First-principles data

r2SCAN meta-GGA run on Sn₂KCsO₃ (C2, #5) finished: volume of the conventional unit cell (Z = 4) = 673.0 Å³
GFN1-xTB (tight binding) run on In3AlN4 (Pm) finished: volume of the conventional unit cell = 128.4 Å³, number of atoms in the cell = 8, volume per atom = 16.05 Å³
MACE-MPA-0 (machine-learned potential) run on TiWN2 (R-3m) finished: volume of the conventional unit cell (hexagonal axes) = 118.3 Å³, number of formula units Z = 3
optB86b-vdW run on AcN (R3m, #160) finished: volume of the conventional unit cell (hexagonal axes) = 125.9 Å³, number of atoms in the cell = 6
r2SCAN+rVV10 run on CsTaF6 (R-3) finished: volume of the conventional unit cell (hexagonal axes, 24 atoms) = 411.6 Å³
HSE03 run on GaZnAg (P3m1, #156) finished: volume of the conventional unit cell = 50.50 Å³, number of atoms in the cell = 3, volume per atom = 16.83 Å³
HSEsol run on MgCaBaTe₃ (Cmcm, #63) finished: volume of the conventional unit cell (24 atoms) = 804.0 Å³
r2SCAN meta-GGA run on TiScSbO₆ (P-31c, #163) finished: volume of the conventional unit cell = 205.6 Å³, number of atoms in the cell = 18
r2SCAN meta-GGA run on CuCsSeO₃ (P2₁/m, #11) finished: volume of the conventional unit cell (12 atoms) = 238.8 Å³
HSE06 hybrid DFT run on Pt₅Cr₃ (P4/mmm, #123) finished: volume of the conventional unit cell (8 atoms) = 119.5 Å³
r2SCAN meta-GGA run on ZrCs₂Ge₃O₉ (P6₃/m, #176) finished: volume of the conventional unit cell (30 atoms) = 505.2 Å³
rev-vdW-DF2 run on HgBr₂ (Cmc2₁, #36) finished: volume of the conventional unit cell (Z = 4) = 391.4 Å³
GGA-PBEsol run on Ga₂Fr₂Sb₂O (C2/m, #12) finished: volume of the conventional unit cell = 428.9 Å³, number of atoms in the cell = 14
r2SCAN+rVV10 run on Sn₁₉Al₄K₄ (I-43m, #217) finished: volume of the conventional unit cell (54 atoms) = 1689 Å³, volume per atom = 31.27 Å³
GGA-PBE run on Ni₃La₂ (P-3m1, #164) finished: volume of the conventional unit cell = 116.2 Å³, number of atoms in the cell = 5
PET-OMat-S (machine-learned potential) run on ScLaO₃ (R-3c, #167) finished: volume of the conventional unit cell (hexagonal axes) = 406.6 Å³, number of atoms in the cell = 30